Computed values

La2Pd3Zn6 (#189)
functional: DFT-r2SCAN
field gradient Vzz (La): 2.49 ×10²¹ V/m²
field gradient's asymmetry (La): 0.00
quadrupole coupling size (La): 12.4 MHz
highest NQR line (La): 2.66 MHz
field gradient Vzz (Pd): -10.2 ×10²¹ V/m²
field gradient's asymmetry (Pd): 0.72

LaTaS4 (#141), electrons as charge carriers
functional: r²SCAN with spin–orbit coupling
Seebeck coefficient at 900 K (doping 1e+18 per cm³): -607 μV/K
Seebeck coefficient at 900 K (doping 1e+19 per cm³): -410 μV/K
Seebeck coefficient at 900 K (doping 1e+20 per cm³): -219 μV/K
Seebeck coefficient at 900 K (doping 1e+21 per cm³): -61 μV/K

C6H12N2O5 (#15)
functional: r²SCAN+rVV10
energy above hull: 166 meV/atom
cohesive energy: 4.47 eV/atom
density: 1.57 g/cm³

MgPtNpO6 (#163)
functional: DFT-r2SCAN
mean Bader charge (Mg): 1.78 e
mean Bader charge (Pt): 1.61 e
mean Bader charge (Np): 2.77 e
mean Bader charge (O): -1.03 e

CaNbO4 (100) surface (#2), O termination above O and Ca
functional: DFT-r2SCAN
outer atoms move out from slab middle (O): -0.04 Å

TiW7 (#229), titanium 2p core state, reference: titanium, in space group 194
functional: DFT-r2SCAN
binding energy from the Fermi level: 453.23 eV
binding energy shift: -0.57 eV
initial state part of the shift: -0.90 eV
screening part of the shift: 0.33 eV

SrGaAlS4 (P4/nbm)
functional: DFT-PBEsol
lowest optical phonon at the zone centre (negative if imaginary): 58.13 cm⁻¹
mean electronic relative permittivity: 5.211
long-wavelength refractive index (mean over directions): 2.283
birefringence (extraordinary less ordinary index): 0.203

CoPt3Si8 (111) surface (#221), nonmagnetic calculation
functional: DFT-r2SCAN
work function: 4.69 eV

melt-quenched amorphous Sc0.4O0.6, N_O, site-to-site average
functional: DFT-HSE06
remark: this method failed its lab check; a learned potential made the glass
effective correlation energy U (charge 0): -0.34 eV

RbKLiSb (#187)
functional: DFT-r2SCAN
formation energy: -0.57 eV per atom

La5Ge3 (#193)
functional: DFT-r2SCAN
width of the hyperbolic range of photon energy: 0.00 eV
chroma C*: 1
lightness L*: 74
redness a*: 0.00
yellowness b*: -1
least plasma energy over polarisations: 1.66 eV

MgZn2(AsO4)2 (#14), Zn_Mg, at the defect's most favorable μ limit
functional: r²SCAN with HSE06 band edges
formation energy with Fermi level at valence band top (charge 0): 0.17 eV
formation energy with Fermi level at valence band top (charge -1): 6.00 eV

SrIr2O4 (001) surface (#62)
functional: DFT-r2SCAN
surface energy: 1.66 J/m²

Ra2LaMoO6 (#225)
functional: DFT-PBEsol
density: 8.091 g/cm³
mean distance to the nearest neighbour: 2.218 Å
lattice constant a: 8.630 Å
mean distance from the La site to its 6 nearest neighbours: 2.356 Å

PbF2 (#136)
functional: DFT-r2SCAN
formation energy: -2.46 eV per atom
lab value: PbF2 (phase not stated): formation enthalpy -663 kJ/mol (298 K)

bulk 2H-WSe2, interstitial platinum (Pt_i) diffusion, q=0
functional: DFT-HSE06
migration barrier (within the (0 0 1) plane): 1.14 eV

Ba2Cu2AlF11 (P32)
functional: r²SCAN+U
electrons per atom (filled shells, F 2p): 5.7
band centre from the valence band top (filled shells, F 2p): -2.42 eV

V2WO6 (#60)
functional: r²SCAN+U
density: 6.66 g/cm³
energy above competing phases: 20 meV/atom
lab value: V2WO6 (trirutile, P42/mnm): density 6.64 g/cm³ (powder, X-ray density)

SrPd3In2 (#191)
functional: DFT-r2SCAN
bulk modulus: 93 GPa

MnPdTeO6 (#163)
functional: r²SCAN+U shifted to the HSE06 gap
calculated onset above band gap: 0.03 eV
onset of direct absorption at 10 per μm: 2.60 eV
direct absorption at 589 nm: 0.00 per μm
efficiency of an ideal solar cell 0.5 μm thick by direct absorption: 12.6 %

orthorhombic antiperovskite Sr3SiO, H_i
functional: the study of a defect (r²SCAN+rVV10, against HSE06's band edges)
defect's formation energy in mid-gap, under the growth that favours it: 0.83 eV

CaTiTeO6 (P312)
functional: DFT-r2SCAN
density: 4.481 g/cm³
mean distance to the nearest neighbour: 1.983 Å
lattice constant a: 5.160 Å
lattice constant c: 5.006 Å
mean distance from the Ca site to its 6 nearest neighbours: 2.401 Å

ZrCl3 (#12)
functional: r²SCAN+rVV10
isochoric specific heat at 298 K: 0.466 J/(g K)

C15 NbCr2 (Fd-3m), Hf substituting for Nb, 1 in 8
functional: DFT (LDA)
density of states within about 0.4 eV of the Fermi level: 1.050 states/eV per atom